MgAlCrO4 spinel (Imma) by r2SCAN+U -> E_AFM − EFM at the same geometry -19.0 meV per magnetic atom, change in E_AFM − EFM per 1% volume expansion 1.78 meV per magnetic atom, relative volume excess of the ferromagnetic state over the antiparallel spin state 0.21 %, ferromagnetic moment size normalised to that in the antiparallel configuration 1.01, −Δ(EFM − E_AFM)/(EFM − E_AFM) for a 1% volume increase 9.3 %, E(FM) − E(AFM) with both orders on one fixed structure 19 meV per magnetic atom
monoclinic Na2MgMnO4 (P2/m) by r2SCAN+U -> E_AFM − EFM at the same geometry -1.8 meV per magnetic atom, change in E_AFM − EFM per 1% volume expansion 0.08 meV per magnetic atom, ferromagnetic moment size normalised to that in the antiparallel configuration 1.00, relative volume excess of the ferromagnetic state over the antiparallel spin state 0.01 %, magnitude of the shift in the ferromagnetic stabilization energy relative to antiparallel order for a 1% larger cell volume 0.08 meV per magnetic atom, magnitude of the critical volume strain for the energy crossover of the two magnetic orderings 22.0 %
tetragonal MoMn2FeAs2 (P-4m2) by r2SCAN -> E_AFM − EFM at the same geometry -76.8 meV per magnetic atom, change in E_AFM − EFM per 1% volume expansion 0.17 meV per magnetic atom, relative volume excess of the ferromagnetic state over the antiparallel spin state 0.07 %, ferromagnetic moment size normalised to that in the antiparallel configuration 1.01
tetragonal LiCrO2 (lithium chromite) (I4_1/amd) by r2SCAN+U -> E_AFM − EFM at the same geometry -59.1 meV per magnetic atom, change in E_AFM − EFM per 1% volume expansion 5.87 meV per magnetic atom, relative volume excess of the ferromagnetic state over the antiparallel spin state 1.69 %, ferromagnetic moment size normalised to that in the antiparallel configuration 1.01, −Δ(EFM − E_AFM)/(EFM − E_AFM) for a 1% volume increase 9.9 %, E(FM) − E(AFM) with both orders on one fixed structure 59 meV per magnetic atom